First-principles data

| compound | theory | interface energy E_int [J m⁻²] |
|---|---|---|
| YAg contact on β-Ga₂O₃(100) | r²SCAN | -5.35 |